First-principles data

Formula, Symmetry, Case, Method, Remark, Result
monoclinic B4C, Cm, -, optB88-vdW, "in the model cell's axes, which needn't be the real crystal's", elastic constant C11 499 GPa; elastic constant C12 94.9 GPa; elastic constant C13 91.7 GPa; elastic constant C33 547 GPa; elastic constant C44 206 GPa; elastic constant C66 185 GPa
rhombohedral Ba2NH, R-3m, -, DFT (r2SCAN), -, formation energy -0.7 eV per atom
orthorhombic Ca2GeSe3, Immm, -, HSE06 + spin-orbit coupling, -, "undoped Seebeck coefficient (a, 900 K) -431 μV/K; undoped Seebeck coefficient (b, 900 K) -447 μV/K"
hexagonal Zr3Rh2IrZn3, P-62m, -, DFT (r2SCAN), -, permittivity at 633 nm (ε1) 3.5; permittivity at 633 nm (ε2) 16
C4H2ClN3O2, Pna21, -, DFT (r2SCAN), -, r2SCAN gap without the coupling 2.81 eV
orthorhombic BaPdAl3, Cmcm, -, DFT (r2SCAN), -, field gradient Vzz (Ba) 3.02 ×10²¹ V/m²; field gradient's asymmetry (Ba) 0.08; quadrupole coupling size (Ba) 17.2 MHz; highest NQR line (Ba) 8.63 MHz; field gradient Vzz (Pd) 5.03 ×10²¹ V/m²; field gradient's asymmetry (Pd) 0.21
melt-quenched amorphous Si0.67Ti0.15Al0.1P0.08O1.99, -, -, DFT (r2SCAN), a learned potential made the glass, static dielectric constant 5.321
tetragonal NaTbO2, I4_1/amd, (101) surface plane, DFT (r2SCAN), -, surface energy 0.9 J/m²
orthorhombic Mg3Nb2O8, Cmce, excess electron self-trapped as a small polaron, DFT (r2SCAN), -, trapping energy 0.91 eV; level below conduction band 2.05 eV; distortion energy 1.14 eV; hopping barrier 0.33 eV
triclinic AgPdCl4, P-1, -, r2SCAN+rVV10, -, electron effective mass 4.40 electron masses
rhombohedral ordered CdSe0.2S0.8, R3m, -, DFT (r2SCAN), -, powder d 14.5 pm/V; largest d with pump and harmonic polarised alike 21.4 pm/V; Miller ratio 0.140 pm/V
tetragonal LiScAgAl, I-4m2, -, DFT (r2SCAN), -, computed band gap 0.0 eV
Be2Si3C4, P-4m2, -, DFT (r2SCAN), -, shear modulus 213 GPa; Young's modulus 485 GPa
ZnRh2Se4, Fd-3m, at 300 K, DFT (r2SCAN), -, frequency below which heat is carried (50%) 46 cm-1; frequency below which heat is carried (90%) 119 cm-1
orthorhombic Hf3Pt2Si3, Cmcm, -, DFT (r2SCAN), -, mean Bader charge (Hf) 1.54 e; mean Bader charge (Pt) -1.79 e; mean Bader charge (Si) -0.34 e
orthorhombic Y3Ru3Zn8, Immm, -, DFT (r2SCAN), -, nearest neighbours (Zn–Zn) 2.49 Å; nearest neighbours (Ru–Zn) 2.56 Å; nearest neighbours (Y–Ru) 2.94 Å; nearest neighbours (Y–Zn) 3.01 Å